BaTi3N4 in P4/nmm / r²SCAN / ΔH_f: -1.59 eV per atom